| compound | symmetry | case | method | remark | result |
|---|---|---|---|---|---|
| SrBr2 | R-3m, rhombohedral | - | MS1 | - | hole conductivity effective mass (directional harmonic mean) 1.017 mₑ |
| CaMgIn2I6 | Pm | - | r2SCAN+rVV10 | - | hole conductivity effective mass (directional harmonic mean) 0.603 mₑ |
| Li5HF4 | R-3m, rhombohedral | +4.5% biaxial strain parallel to (0001), zero out-of-plane strain | LDA | - | hole conductivity effective mass (directional harmonic mean) 1.534 mₑ; energy relative to the unstrained structure 16.30 meV/atom; avg. in-plane stress (+ = tension) 6.898 GPa |
| In2PbS5 | P1, triclinic | constrained to the In2SnS5 lattice | r2SCAN | - | hole conductivity effective mass (directional harmonic mean) 0.699 mₑ |
| HfSn2S4Se2 | P-3m1 | - | r2SCAN | - | hole conductivity effective mass (directional harmonic mean) 0.514 mₑ |
| Ta2O5 | C2/m, monoclinic | under uniaxial strain of +2.4% in the [001] direction, other dimensions fixed | r2SCAN | doubtful: it relaxed to a cell whose proportions differ from the given one's by over 8% | hole conductivity effective mass (directional harmonic mean) 1.286 mₑ; energy relative to the unstrained structure 0.610 meV/atom; uniaxial stress (+ tensile, − compressive) 0.761 GPa |
| Ba2ZnHgO4 | P2/m, monoclinic | - | PBEsol | doubtful | hole conductivity effective mass (directional harmonic mean) 1.270 mₑ |
| Pb3ZnSTe2Se | Pm, monoclinic | - | HSE06 | doubtful | hole conductivity effective mass (directional harmonic mean) 0.463 mₑ |
| KCdClBr2 | P21/m, monoclinic | - | PBEsol | doubtful | hole conductivity effective mass (directional harmonic mean) 3.284 mₑ |
| Sc2SiGeSe6 | R3, rhombohedral | - | LDA+SOC | - | hole conductivity effective mass (directional harmonic mean) 0.416 mₑ |
| NaBeAs | P4/nmm, tetragonal | - | r2SCAN | - | hole conductivity effective mass (directional harmonic mean) 0.307 mₑ; energy relative to the P63/mmc phase 24.92 meV/atom |
| Ba4SiGeTe8 | Pm, monoclinic | - | r2SCAN | - | hole conductivity effective mass (directional harmonic mean) 0.389 mₑ; ΔE_mix vs. P21/m Ba2SiTe4 and P21/m Ba2GeTe4 0.480 meV/atom |
| CsKTeSe | P3m1, trigonal | - | PBEsol | - | hole conductivity effective mass (directional harmonic mean) 1.545 mₑ; VRH shear modulus G 6.31 GPa; Young's modulus E in the Hill approximation 16.41 GPa; elastic stiffness constant C11 25.36 GPa; elastic stiffness constant C12 13.87 GPa; elastic stiffness constant C13 9.37 GPa |
| BeMg2Te3 | Cmc21, orthorhombic | - | r2SCAN | - | hole conductivity effective mass (directional harmonic mean) 0.430 mₑ; median energy of optical transitions 5.550 eV |
| CsRbCaCl2Br2 | I4mm, tetragonal | - | LDA | doubtful | hole conductivity effective mass (directional harmonic mean) 2.163 mₑ |
| Hf4Ir4BiSb3 | P-43m, cubic | - | r2SCAN-L | - | hole conductivity effective mass (directional harmonic mean) 0.226 mₑ; ΔE_mix vs. F-43m HfIrSb and F-43m HfIrBi 3.032 meV/atom |
| CdThF6 | Fm-3m, cubic | - | r2SCAN+D3(BJ) | - | hole conductivity effective mass (directional harmonic mean) 1.026 mₑ |
| ordered Cs0.5Na0.5I | P4/nmm, tetragonal | - | r2SCAN | - | hole conductivity effective mass (directional harmonic mean) 0.953 mₑ |
| GdSI | Pmmn, orthorhombic | nanosheet, 2-layer slab | HSEsol | - | hole conductivity effective mass (directional harmonic mean) 0.406 mₑ; largest on-site spin moment 7.017 μB |
| CuAgP2N4 | I-4 | 1 + 1 superlattice | TASK | doubtful | hole conductivity effective mass (directional harmonic mean) 5.068 mₑ |
| Ca3HfTiO7 | I4mm, tetragonal | at 8 GPa | PBEsol | - | hole conductivity effective mass (directional harmonic mean) 1.288 mₑ |
| PbYAgS2Se | Cmcm, orthorhombic | - | PBEsol | doubtful | hole conductivity effective mass (directional harmonic mean) 0.531 mₑ |
| Ga4AlP2As3 | Imm2, orthorhombic | under biaxial strain of +1.2% in the (010) plane | PBEsol | - | hole conductivity effective mass (directional harmonic mean) 0.153 mₑ; median energy of optical transitions 4.076 eV; energy relative to the unstrained structure 2.979 meV/atom; avg. in-plane stress (+ = tension) 1.915 GPa |
| Ba3GaO4F | I4/mcm, tetragonal | - | PBEsol | - | hole conductivity effective mass (directional harmonic mean) 2.679 mₑ |
| ordered Mo0.25W0.75Te2 | Imm2, orthorhombic | under biaxial strain of +1% in the (010) plane | LAK | doubtful | hole conductivity effective mass (directional harmonic mean) 1.160 mₑ |
| NbS2H | R3m, rhombohedral | - | EV93 | - | hole conductivity effective mass (directional harmonic mean) 1.049 mₑ |
| TaNb2VO10 | Cm | at 4 GPa | PBEsol | - | hole conductivity effective mass (directional harmonic mean) 1.925 mₑ |
| YAuSTe | R-3m, rhombohedral | - | PBEsol | - | hole conductivity effective mass (directional harmonic mean) 0.759 mₑ; VRH shear modulus G 13.48 GPa; Young's modulus E in the Hill approximation 38.03 GPa; elastic stiffness constant C11 93.79 GPa; elastic stiffness constant C12 70.98 GPa |
| SnHgS2 | C2, monoclinic | - | r2SCAN | doubtful: it relaxed to a cell whose proportions differ from the given one's by over 8% | hole conductivity effective mass (directional harmonic mean) 0.581 mₑ |
| PbV2O6 | Pmma | - | r2SCAN | - | hole conductivity effective mass (directional harmonic mean) 1.423 mₑ |
| ordered Sn0.625Ge0.375O | I4mm, tetragonal | - | PBEsol | - | hole conductivity effective mass (directional harmonic mean) 1.145 mₑ; median energy of optical transitions 4.213 eV |
| Ga2Se3 | C2/m, monoclinic | nanosheet, 2-layer slab | LDA | - | hole conductivity effective mass (directional harmonic mean) 0.353 mₑ |